{"formula": "scheelite-type strontium tungstate", "xc": "DFT (r2SCAN)", "strain at the best simple match to Ge(001) that keeps its symmetry [%]": 4.5}